crystal, symmetry, system, method, wavenumber of the most intense infrared band in the 630–1000 cm⁻¹ region [cm-1], IR intensity of the strongest mode between 630 and 1000 cm⁻¹ [km/mol per formula unit], integrated infrared intensity per unit volume over the 630–1000 cm⁻¹ region [km/mol per Å³], IR intensity ratio I_max(630–1000 cm⁻¹)/I_total(full spectrum) [%], maximum phonon frequency ω_max at the Gamma point (no NAC) [cm-1]
La₅As₂O₁₀(N₃), C2/m, window: 630 1000, r2SCAN+rVV10, 709, 650, 2.15, 4, 2166